Calculated properties

HSE06 with spin–orbit coupling run on YCuSeS (P3m1), electrons finished: highest power factor over relaxation time (300 K) = 40 ×10¹⁰ W/(m K² s), highest power factor over relaxation time (600 K) = 82 ×10¹⁰ W/(m K² s), highest power factor over relaxation time (900 K) = 120 ×10¹⁰ W/(m K² s)
r²SCAN with spin–orbit coupling run on YInSe2 (R-3m), holes (remark: The undoped crystal's own electrons and holes change the coefficient by 10 μV/K or more up to 10¹⁸ per cm³ at 900 K, and the second set's often at heavier doping and lower temperature too. Those values hang on the gap, and on giving electrons and holes the same relaxation time. r2SCAN usually makes a gap too narrow. HSE06 gives these bands a gap of 1.15 eV) finished: highest power factor over relaxation time (300 K) = 2.3 ×10¹⁰ W/(m K² s), highest power factor over relaxation time (600 K) = 6.2 ×10¹⁰ W/(m K² s), highest power factor over relaxation time (900 K) = 11 ×10¹⁰ W/(m K² s)
r²SCAN with spin–orbit coupling run on NaCl-type SeSn, holes (remark: The undoped crystal's own electrons and holes change the coefficient by 10 μV/K or more up to 10¹⁸ per cm³ at 300 K, up to 10¹⁹ at 600 K and up to 10²⁰ at 900 K, and the second set's often at heavier doping and lower temperature too. Those values, of which some even have their sign reversed, hang on the gap, and on giving electrons and holes the same relaxation time. r2SCAN usually makes a gap too narrow. HSE06 gives these bands a gap of 0.20 eV) finished: highest power factor over relaxation time (with a coefficient of at least 100 microvolt per K, 300 K) = 21 ×10¹⁰ W/(m K² s), highest power factor over relaxation time (with a coefficient of at least 100 microvolt per K, 600 K) = 81 ×10¹⁰ W/(m K² s)
r²SCAN with spin–orbit coupling run on BaF₆Sn (R3̄, No. 148), holes (remark: The holes are so heavy that they may hop rather than move in bands, which the calculation assumes) finished: highest power factor over relaxation time (300 K) = 13 ×10¹⁰ W/(m K² s), highest power factor over relaxation time (600 K) = 16 ×10¹⁰ W/(m K² s), highest power factor over relaxation time (900 K) = 17 ×10¹⁰ W/(m K² s)
r²SCAN with spin–orbit coupling run on ordered Hf₀.₈₇₅Ti₀.₁₂₅O₂ (P1̄, No. 2), holes finished: highest power factor over relaxation time (300 K) = 13 ×10¹⁰ W/(m K² s), highest power factor over relaxation time (600 K) = 21 ×10¹⁰ W/(m K² s), highest power factor over relaxation time (900 K) = 24 ×10¹⁰ W/(m K² s)
r²SCAN with spin–orbit coupling run on scheelite LuNbO₄, electrons finished: highest power factor over relaxation time (300 K) = 24 ×10¹⁰ W/(m K² s), highest power factor over relaxation time (600 K) = 36 ×10¹⁰ W/(m K² s), highest power factor over relaxation time (900 K) = 36 ×10¹⁰ W/(m K² s)
HSE06 with spin–orbit coupling run on AsGeTe₃ (P3̄1m, No. 162), electrons finished: highest power factor over relaxation time (300 K) = 9.6 ×10¹⁰ W/(m K² s), highest power factor over relaxation time (600 K) = 28 ×10¹⁰ W/(m K² s), highest power factor over relaxation time (900 K) = 46 ×10¹⁰ W/(m K² s)
r²SCAN with spin–orbit coupling run on Al₂B₂BaO₇ (R32, No. 155), holes (remark: The holes are so heavy that they may hop rather than move in bands, which the calculation assumes) finished: highest power factor over relaxation time (300 K) = 15 ×10¹⁰ W/(m K² s), highest power factor over relaxation time (600 K) = 16 ×10¹⁰ W/(m K² s), highest power factor over relaxation time (900 K) = 17 ×10¹⁰ W/(m K² s)
HSE06 with spin–orbit coupling run on cinnabar-type HgSe (P3₂21, No. 154), electrons finished: highest power factor over relaxation time (300 K) = 3.6 ×10¹⁰ W/(m K² s), highest power factor over relaxation time (600 K) = 14 ×10¹⁰ W/(m K² s), highest power factor over relaxation time (900 K) = 30 ×10¹⁰ W/(m K² s)
HSE06 with spin–orbit coupling run on BaClN₃ (P2₁/m, No. 11), electrons finished: highest power factor over relaxation time (300 K) = 4.7 ×10¹⁰ W/(m K² s), highest power factor over relaxation time (600 K) = 12 ×10¹⁰ W/(m K² s), highest power factor over relaxation time (900 K) = 19 ×10¹⁰ W/(m K² s)
HSE06 with spin–orbit coupling run on AgK₂S₄Ta (Fddd, No. 70), holes finished: highest power factor over relaxation time (300 K) = 9.7 ×10¹⁰ W/(m K² s), highest power factor over relaxation time (600 K) = 23 ×10¹⁰ W/(m K² s), highest power factor over relaxation time (900 K) = 35 ×10¹⁰ W/(m K² s)
r²SCAN with spin–orbit coupling run on ClErS (Pmmn, No. 59), holes finished: highest power factor over relaxation time (300 K) = 8.2 ×10¹⁰ W/(m K² s), highest power factor over relaxation time (600 K) = 23 ×10¹⁰ W/(m K² s), highest power factor over relaxation time (900 K) = 39 ×10¹⁰ W/(m K² s)
HSE06 with spin–orbit coupling run on BiF₆Li (R3̄, No. 148), electrons finished: highest power factor over relaxation time (300 K) = 4.4 ×10¹⁰ W/(m K² s), highest power factor over relaxation time (600 K) = 11 ×10¹⁰ W/(m K² s), highest power factor over relaxation time (900 K) = 18 ×10¹⁰ W/(m K² s)
HSE06 with spin–orbit coupling run on Bi₂Se₃ (P2₁/m, No. 11), holes finished: highest power factor over relaxation time (300 K) = 15 ×10¹⁰ W/(m K² s), highest power factor over relaxation time (600 K) = 29 ×10¹⁰ W/(m K² s), highest power factor over relaxation time (900 K) = 41 ×10¹⁰ W/(m K² s)
HSE06 with spin–orbit coupling run on ordered Mg₀.₅Cd₀.₅SnAs₂ (I4̄, No. 82), electrons finished: highest power factor over relaxation time (300 K) = 0.96 ×10¹⁰ W/(m K² s), highest power factor over relaxation time (600 K) = 2.6 ×10¹⁰ W/(m K² s), highest power factor over relaxation time (900 K) = 5.3 ×10¹⁰ W/(m K² s)
r²SCAN with spin–orbit coupling run on AgZnGaTe3 (Cm), electrons (remark: The undoped crystal's own electrons and holes change the coefficient by 10 μV/K or more up to 10¹⁸ per cm³ at 600 K and up to 10¹⁹ at 900 K, and the second set's often at heavier doping and lower temperature too. Those values hang on the gap, and on giving electrons and holes the same relaxation time. r2SCAN usually makes a gap too narrow. HSE06 gives these bands a gap of 0.83 eV) finished: highest power factor over relaxation time (300 K) = 5.4 ×10¹⁰ W/(m K² s), highest power factor over relaxation time (600 K) = 18 ×10¹⁰ W/(m K² s), highest power factor over relaxation time (900 K) = 33 ×10¹⁰ W/(m K² s)
HSE06 with spin–orbit coupling run on Ag₂HgS₂SnTe₂ (C2, No. 5), electrons finished: highest power factor over relaxation time (300 K) = 1.5 ×10¹⁰ W/(m K² s), highest power factor over relaxation time (600 K) = 6.9 ×10¹⁰ W/(m K² s), highest power factor over relaxation time (900 K) = 16 ×10¹⁰ W/(m K² s)
HSE06 with spin–orbit coupling run on ordered K₁.₅Na₀.₅PO₃F (P3̄m1, No. 164), holes finished: highest power factor over relaxation time (300 K) = 9.0 ×10¹⁰ W/(m K² s), highest power factor over relaxation time (600 K) = 18 ×10¹⁰ W/(m K² s), highest power factor over relaxation time (900 K) = 20 ×10¹⁰ W/(m K² s)
r²SCAN with spin–orbit coupling run on ordered CdTe₀.₂₅Se₀.₅S₀.₂₅ (I4̄2m, No. 121), holes (remark: The undoped crystal's own electrons and holes change the coefficient by 10 μV/K or more up to 10¹⁸ per cm³ at 900 K, and the second set's often at heavier doping and lower temperature too. Those values hang on the gap, and on giving electrons and holes the same relaxation time. r2SCAN usually makes a gap too narrow. HSE06 gives these bands a gap of 1.43 eV) finished: highest power factor over relaxation time (300 K) = 6.7 ×10¹⁰ W/(m K² s), highest power factor over relaxation time (600 K) = 21 ×10¹⁰ W/(m K² s), highest power factor over relaxation time (900 K) = 38 ×10¹⁰ W/(m K² s)
HSE06 with spin–orbit coupling run on InOF (Fddd), electrons finished: highest power factor over relaxation time (300 K) = 2.2 ×10¹⁰ W/(m K² s), highest power factor over relaxation time (600 K) = 6.1 ×10¹⁰ W/(m K² s), highest power factor over relaxation time (900 K) = 11 ×10¹⁰ W/(m K² s)
r²SCAN with spin–orbit coupling run on AgAlSnTe4 (I-4), electrons (remark: The undoped crystal's own electrons and holes change the coefficient by 10 μV/K or more up to 10¹⁹ per cm³ at 900 K, and the second set's often at heavier doping and lower temperature too. Those values hang on the gap, and on giving electrons and holes the same relaxation time. r2SCAN usually makes a gap too narrow. HSE06 gives these bands a gap of 0.96 eV) finished: highest power factor over relaxation time (300 K) = 4.7 ×10¹⁰ W/(m K² s), highest power factor over relaxation time (600 K) = 13 ×10¹⁰ W/(m K² s), highest power factor over relaxation time (900 K) = 21 ×10¹⁰ W/(m K² s)
HSE06 with spin–orbit coupling run on CaLa₂N₆Ta₂ (I4/mmm, No. 139), holes finished: highest power factor over relaxation time (300 K) = 6.0 ×10¹⁰ W/(m K² s), highest power factor over relaxation time (600 K) = 13 ×10¹⁰ W/(m K² s), highest power factor over relaxation time (900 K) = 24 ×10¹⁰ W/(m K² s)
r²SCAN with spin–orbit coupling run on GeO₄Ti (I4̄m2, No. 119), holes finished: highest power factor over relaxation time (300 K) = 10 ×10¹⁰ W/(m K² s), highest power factor over relaxation time (600 K) = 30 ×10¹⁰ W/(m K² s), highest power factor over relaxation time (900 K) = 47 ×10¹⁰ W/(m K² s)
HSE06 with spin–orbit coupling run on AuF₆Rb (R3̄, No. 148), electrons (remark: The electrons are so heavy that they may hop rather than move in bands, which the calculation assumes) finished: highest power factor over relaxation time (300 K) = 18 ×10¹⁰ W/(m K² s), highest power factor over relaxation time (600 K) = 15 ×10¹⁰ W/(m K² s), highest power factor over relaxation time (900 K) = 11 ×10¹⁰ W/(m K² s)
HSE06 with spin–orbit coupling run on SeSi₂ (Cmcm, No. 63), electrons finished: highest power factor over relaxation time (300 K) = 7.2 ×10¹⁰ W/(m K² s), highest power factor over relaxation time (600 K) = 18 ×10¹⁰ W/(m K² s), highest power factor over relaxation time (900 K) = 36 ×10¹⁰ W/(m K² s)
HSE06 with spin–orbit coupling run on YSF (P63/mmc), electrons finished: highest power factor over relaxation time (300 K) = 13 ×10¹⁰ W/(m K² s), highest power factor over relaxation time (600 K) = 35 ×10¹⁰ W/(m K² s), highest power factor over relaxation time (900 K) = 61 ×10¹⁰ W/(m K² s)
r²SCAN with spin–orbit coupling run on CuAu-I Ga₀.₅Al₀.₅As, electrons finished: highest power factor over relaxation time (with a coefficient of at least 100 microvolt per K, 300 K) = 4.6 ×10¹⁰ W/(m K² s), highest power factor over relaxation time (with a coefficient of at least 100 microvolt per K, 600 K) = 29 ×10¹⁰ W/(m K² s)
HSE06 with spin–orbit coupling run on Hg₂Se₃Zn (Cc, No. 9), holes finished: highest power factor over relaxation time (300 K) = 6.4 ×10¹⁰ W/(m K² s), highest power factor over relaxation time (600 K) = 22 ×10¹⁰ W/(m K² s), highest power factor over relaxation time (900 K) = 41 ×10¹⁰ W/(m K² s)
HSE06 with spin–orbit coupling run on CdGeAsP (Cc), holes finished: highest power factor over relaxation time (300 K) = 8.2 ×10¹⁰ W/(m K² s), highest power factor over relaxation time (600 K) = 29 ×10¹⁰ W/(m K² s), highest power factor over relaxation time (900 K) = 52 ×10¹⁰ W/(m K² s)
r²SCAN with spin–orbit coupling run on trigonal BaSi2 (P-3m1), electrons (remark: The undoped crystal's own electrons and holes change the coefficient by 10 μV/K or more up to 10²¹ per cm³ at 300 K, up to 10²¹ at 600 K and up to 10²¹ at 900 K, and the second set's often at heavier doping and lower temperature too. Those values hang on the overlap, and on giving electrons and holes the same relaxation time. r2SCAN can close a real gap. HSE06 gives these bands no gap) finished: highest power factor over relaxation time (300 K) = 0.29 ×10¹⁰ W/(m K² s), highest power factor over relaxation time (600 K) = 1.4 ×10¹⁰ W/(m K² s), highest power factor over relaxation time (900 K) = 3.8 ×10¹⁰ W/(m K² s)
r²SCAN with spin–orbit coupling run on Cd2TeS (I-42d), holes finished: highest power factor over relaxation time (with a coefficient of at least 100 microvolt per K, 300 K) = 6.2 ×10¹⁰ W/(m K² s)
r²SCAN with spin–orbit coupling run on CdGaSbTe (R3m, No. 160), electrons (remark: The undoped crystal's own electrons and holes change the coefficient by 10 μV/K or more up to 10¹⁸ per cm³ at 600 K and up to 10¹⁸ at 900 K, and the second set's often at heavier doping and lower temperature too. Those values hang on the gap, and on giving electrons and holes the same relaxation time. r2SCAN usually makes a gap too narrow. HSE06 gives these bands a gap of 0.41 eV) finished: highest power factor over relaxation time (300 K) = 2.0 ×10¹⁰ W/(m K² s), highest power factor over relaxation time (600 K) = 6.7 ×10¹⁰ W/(m K² s), highest power factor over relaxation time (900 K) = 14 ×10¹⁰ W/(m K² s)